DFT results

Compound	Space group	System	Method	Remark	Result	experiment
Sn3ZnRh4La2	P-4m2	-	r2SCAN	-	hyperbolic spectral bandwidth Δ(ħω) 0.00 eV; mean interband ε″ (800–2500 nm) 35	-
VRbP2O7	P21/c	-	r²SCAN+U	-	VB effective density of states at 300 K 1.2e+21 cm⁻³; separation of the two highest valence bands in the VBM spin channel 0.00 eV; depth of the opposite-spin valence-band top below the VBM 1.73 eV	-
Cu2O	Cmcm	(021)-oriented surface, terminated by half a layer of Cu, with Cu and O beneath, from the bulk band edges	r2SCAN	-	conduction band minimum below the vacuum level 4.2 eV	Cu2O (cuprite, Pn-3m): surface electron affinity = 3.3 eV (approximate)
C8H8N18O8	P-1	+2% biaxial strain in the (001) plane, other dimensions held	PBE0	-	computed band-gap energy 3.8 eV	-
Nd2K3SbTe6	C2/m	-	HSE06	4f levels left out	computed direct band gap 2.47 eV; computed band gap including spin-orbit coupling 2.21 eV; computed direct band gap with SOC 2.29 eV	-
Sn2CdMgK4	P-6m2	-	r2SCAN	-	formation enthalpy -0.2 eV per atom	-
AlZnHf4	C2/m	-	r2SCAN	-	formation enthalpy -0.2 eV per atom	-
Er6Ni2Ga	Immm	-	r2SCAN	-	PDOS(E_F) of erbium 5d orbitals per eV per atom of Er 0.81; PDOS(E_F) of nickel 3d orbitals per eV per atom of Ni 0.36; PDOS(E_F) of gallium 4s orbitals per eV per atom of Ga 0.031; PDOS(E_F) of gallium 4p orbitals per eV per atom of Ga 0.28	-